Fe3ScGe2 (P6/mmm) | r2SCAN | ρλ figure of merit along the worst transport axis 60.7 ×10⁻¹⁶ Ω m²
Mn2AgGeTe4 (I-42m) | r²SCAN+rVV10 | ρλ figure of merit along the worst transport axis 823 ×10⁻¹⁶ Ω m² | current spin polarisation P 46 %
Pt6IrFe3 (P21/m) | r2SCAN | ρλ figure of merit along the worst transport axis 27.9 ×10⁻¹⁶ Ω m² | current spin polarisation P 55 %
MnScSb2 (P4/nmm) | r2SCAN | ρλ figure of merit along the worst transport axis 209 ×10⁻¹⁶ Ω m²
GaCr5 (Cmmm) | r2SCAN | ρλ figure of merit along the worst transport axis 451 ×10⁻¹⁶ Ω m² | current spin polarisation P 53 %
GaAuZr4C2 (P-6m2) | r2SCAN | ρλ figure of merit along the worst transport axis 34.1 ×10⁻¹⁶ Ω m²
RuLa5Te2 (Pbam) | r²SCAN+rVV10 | ρλ figure of merit along the worst transport axis 56.1 ×10⁻¹⁶ Ω m²
Ir2NbHfLa (I-4m2) | r2SCAN | ρλ figure of merit along the worst transport axis 34.2 ×10⁻¹⁶ Ω m²
CrN (Pmmn) | r2SCAN | ρλ figure of merit along the worst transport axis 26.7 ×10⁻¹⁶ Ω m²
PtY2Si3 (P6/mmm) | r2SCAN | ρλ figure of merit along the worst transport axis 23.7 ×10⁻¹⁶ Ω m²
Nb3Ru4Al (P4/mmm) | r2SCAN | ρλ figure of merit along the worst transport axis 44.0 ×10⁻¹⁶ Ω m² | current spin polarisation P -4 %
AlNi2Sc (P63/mmc) | r2SCAN | ρλ figure of merit along the worst transport axis 14.6 ×10⁻¹⁶ Ω m²